Computed values

Ca2Ni3Ge (R-3m)
functional: DFT (r2SCAN)
volume of the unit cell (hexagonal axes): 286.6 Å³
number of formula units Z: 3

Be4Se3O (P-43m)
functional: r²SCAN+D4
conventional cell volume: 111.8 Å³
number of atoms in the cell: 8
volume per atom: 13.98 Å³

Hf1 S4 Ti1 (P3m1)
functional: r²SCAN+rVV10
unit-cell volume: 126.8 Å³
number of formula units Z: 1

Sr39LaCu15HgO64 (Cm)
functional: r²SCAN+U
cell volume: 3420 Å³
number of atoms in the cell: 240

Ge1 La1 Mn2 Si1 (I4mm)
functional: DFT-PBEsol
volume of the conventional unit cell (Z = 2): 169.5 Å³
volume per atom: 16.95 Å³

As1 Ga1 In3 N2 Sb1 (Cm)
functional: HSE12s
conventional cell volume (16 atoms): 332.0 Å³
volume per atom: 20.75 Å³

Co4 Hf5 Zn1 (P4/mmm)
functional: DFT-PBEsol
volume of the unit cell (10 atoms): 155.6 Å³

half-Heusler MnAuSb
functional: vdW-DF-cx
remark: not the ground state
volume of the unit cell: 264.1 Å³
number of formula units Z: 4
volume per atom: 22.01 Å³

Au2Ag3In5Sn2 (Cm)
functional: DFT-PBEsol
unit cell volume: 520.8 Å³
number of atoms in the cell: 24
volume per atom: 21.70 Å³

C11H10Cl4N2Pd (P-1)
functional: r²SCAN+rVV10
unit cell volume: 668.1 Å³
number of formula units Z: 2

GeSi3 (P-4m2)
functional: DFT-PBE
cell volume: 85.10 Å³
number of formula units Z: 1
volume per atom: 21.28 Å³

corundum-type In2O3 (R-3c)
functional: DFT (LDA)
unit cell volume (hexagonal axes): 376.9 Å³
number of formula units Z: 6
volume per atom: 12.56 Å³

Ba1 Ge4 Pd2 Si2 Sr1 (Amm2)
functional: DFT-PBEsol
unit cell volume: 399.1 Å³
number of formula units Z: 2

In3 V4 (P6/mmm)
functional: MACE-MPA-0 (machine-learned potential)
remark: not the ground state
conventional cell volume (7 atoms): 129.0 Å³

Cd3U2Cl12 (P-3)
functional: r²SCAN+rVV10
conventional cell volume (Z = 1): 391.9 Å³

Al4 N3 P1 (P-43m)
functional: MACE-MPA-0 (machine-learned potential)
unit cell volume: 100.7 Å³
number of atoms in the cell: 8
volume per atom: 12.59 Å³

K3 O6 Sr2 W1 (P-1)
functional: r²SCAN+U
unit-cell volume (Z = 1): 195.6 Å³
volume per atom: 16.30 Å³

CoSn2 (I4/mcm)
functional: hybrid DFT (HSE06)
unit cell volume (12 atoms): 212.4 Å³

Al1 As1 B1 N1 (P-6m2)
functional: PBE+D3
volume of the conventional unit cell (Z = 1): 62.80 Å³

Au5 Ta1 (C2/m)
functional: DFT (r2SCAN)
unit cell volume: 211.5 Å³
number of formula units Z: 2

RbKTiSe3 (Cmcm)
functional: r²SCAN+rVV10
volume of the conventional unit cell (24 atoms): 828.0 Å³

Al1 V1 (Cmmm)
functional: DFT (r2SCAN)
cell volume (4 atoms): 58.12 Å³
volume per atom: 14.53 Å³

La2PdH4O2 (Cmce)
functional: DFT (r2SCAN)
conventional cell volume (Z = 4): 449.6 Å³

Mg3 S4 Sr1 (P4/mmm)
functional: DFT (r2SCAN)
volume of the unit cell: 164.3 Å³
number of atoms in the cell: 8

L12 ZnPt3 (Pm-3m)
functional: DFT (r2SCAN)
unit cell volume (4 atoms): 59.10 Å³

Co6 Fe6 Ni1 Pd1 (Amm2)
functional: DFT-PBEsol
unit cell volume: 314.0 Å³
number of formula units Z: 2

C12H15NO6 (P21)
functional: r²SCAN+rVV10
unit cell volume (68 atoms): 607.2 Å³

Al1 Co1 (P213)
functional: DFT (LDA)
unit cell volume (Z = 4): 90.43 Å³

Tl2MnSnSe4 (I-42m)
functional: DFT-PBEsol
unit cell volume (Z = 2): 419.4 Å³
volume per atom: 26.21 Å³

N2 Sr1 Zr1 (P4/nmm)
functional: r²SCAN+rVV10
unit cell volume: 135.0 Å³
number of atoms in the cell: 8
volume per atom: 16.88 Å³

Co1 Li5 Ni2 Si4 (P-3m1)
functional: DFT (r2SCAN)
volume of the unit cell (12 atoms): 138.6 Å³

Bi4 Nb6 Ni1 Te10 (I-43m)
functional: r²SCAN+rVV10
unit cell volume (Z = 2): 994.1 Å³